First-principles data

At the r2SCAN+U level, Sr2CuF6 (Pba2) shows a ⟨V_Bader⟩(Sr) of 16.2 Å^3, a ⟨V_Bader⟩(Cu) of 10.8 Å^3 and a ⟨V_Bader⟩(F) of 15.1 Å^3. At the r2SCAN+rVV10 level, triclinic GaC₃H₇S₂ (P-1) shows a ⟨V_Bader⟩(Ga) of 13.3 Å^3, a ⟨V_Bader⟩(C) of 10.3 Å^3, a ⟨V_Bader⟩(H) of 6.2 Å^3 and a ⟨V_Bader⟩(S) of 28.2 Å^3. According to DFT-r2SCAN, cubic Y₄Ga₁₂Ge (Im-3m) has a ⟨V_Bader⟩(Y) of 16.2 Å^3, a ⟨V_Bader⟩(Ga) of 20.3 Å^3 and a ⟨V_Bader⟩(Ge) of 21.8 Å^3. According to DFT-r2SCAN, trigonal AgMgAlCl₆ (P-31c) has a ⟨V_Bader⟩(Ag) of 20.0 Å^3, a ⟨V_Bader⟩(Mg) of 5.5 Å^3, a ⟨V_Bader⟩(Al) of 4.2 Å^3 and a ⟨V_Bader⟩(Cl) of 28.4 Å^3. At the r2SCAN+rVV10 level, monoclinic PdSn₂Cl₆ (P2₁/c) shows a ⟨V_Bader⟩(Pd) of 17.3 Å^3, a ⟨V_Bader⟩(Sn) of 22.2 Å^3 and a ⟨V_Bader⟩(Cl) of 27.3 Å^3. According to DFT-r2SCAN, tetragonal UOSe (P4/nmm) has a ⟨V_Bader⟩(U) of 17.6 Å^3, a ⟨V_Bader⟩(O) of 10.9 Å^3 and a ⟨V_Bader⟩(Se) of 25.6 Å^3. At the DFT-r2SCAN level, trigonal Sc₃Pd₂Cu (P-3m1) shows a ⟨V_Bader⟩(Sc) of 11.1 Å^3, a ⟨V_Bader⟩(Pd) of 25.6 Å^3 and a ⟨V_Bader⟩(Cu) of 21.0 Å^3. According to r2SCAN+U, monoclinic Sr₂CoReO₆ (P2₁/c) has a ⟨V_Bader⟩(Sr) of 15.7 Å^3, a ⟨V_Bader⟩(Co) of 8.7 Å^3, a ⟨V_Bader⟩(Re) of 9.1 Å^3 and a ⟨V_Bader⟩(O) of 12.4 Å^3.